Simulation summary

With HSE06, we obtain for corundum-type Mg$_{4}$Nb$_{2}$O$_{9}$ a calculated minimum vertical gap between the valence and conduction bands of 5.38 eV, a calculated SOC-corrected band gap of 5.36 eV, a crystal density of 4.41 g/cc and an E$_{hull}$ (compound itself excluded from the hull) of -21 meV atom⁻¹.
With r2SCAN with HSE06 band edges, we obtain for a La-for-Ca substitution (LaCa) in CaGaO(BO$_{3}$) (#37) (in the growth that favours it most) a formation energy at the VBM for charge state +1 of -3.15 eV and a formation energy at the VBM for charge state -1 of 6.76 eV.